{"formula": "CdTe", "sg": "F-43m", "case": "temperature: 300, grain: 20", "lab value": "thermal conductivity = 6.28 W/(m K) (lattice part)", "xc": "Boltzmann equation in PET-MAD, on a structure that the potential relaxed and DFT didn't", "isotropic average of the lattice thermal conductivity κ_l at room temperature from MLP-based BTE calculations [W/m·K]": 5.56, "κ_ph at room temperature along the most thermally conductive direction, from the BTE using a machine learning potential (MLP) [W/m·K]": 5.56, "κ_L along the lowest-κ direction at room temperature (MLIP, BTE) [W/m·K]": 5.56, "κ_L,max/κ_L,min at room temperature (MLIP, BTE)": 1.00, "average lattice thermal conductivity without isotope scattering at room temperature from the Boltzmann transport equation with a machine-learned interatomic potential [W/m·K]": 5.67, "average fractional linewidth Γ/ω at room temperature from the phonon BTE with an ML potential [%]": 3.17}
{"formula": "InAs", "sg": "P4_2/mnm", "case": "temperature: 300, grain: 20", "lab value": "InAs (zincblende, F-43m): thermal conductivity = 0.27 W/(cm K)", "xc": "Boltzmann equation in PET-MAD, on a structure that the potential relaxed and DFT didn't", "isotropic average of the lattice thermal conductivity κ_l at room temperature from MLP-based BTE calculations [W/m·K]": 10.01, "κ_ph at room temperature along the most thermally conductive direction, from the BTE using a machine learning potential (MLP) [W/m·K]": 12.02, "κ_L along the lowest-κ direction at room temperature (MLIP, BTE) [W/m·K]": 9.01, "κ_L,max/κ_L,min at room temperature (MLIP, BTE)": 1.33, "average lattice thermal conductivity without isotope scattering at room temperature from the Boltzmann transport equation with a machine-learned interatomic potential [W/m·K]": 10.03, "average fractional linewidth Γ/ω at room temperature from the phonon BTE with an ML potential [%]": 1.29}
{"formula": "BeMgSe2", "sg": "I-42d", "case": "temperature: 300", "xc": "Boltzmann equation in PET-MAD, on a structure that the potential relaxed and DFT didn't", "isotropic average of the lattice thermal conductivity κ_l at room temperature from MLP-based BTE calculations [W/m·K]": 20.28, "κ_ph at room temperature along the most thermally conductive direction, from the BTE using a machine learning potential (MLP) [W/m·K]": 21.19, "κ_L along the lowest-κ direction at room temperature (MLIP, BTE) [W/m·K]": 18.47, "κ_L,max/κ_L,min at room temperature (MLIP, BTE)": 1.15, "average lattice thermal conductivity without isotope scattering at room temperature from the Boltzmann transport equation with a machine-learned interatomic potential [W/m·K]": 22.41, "average fractional linewidth Γ/ω at room temperature from the phonon BTE with an ML potential [%]": 0.56}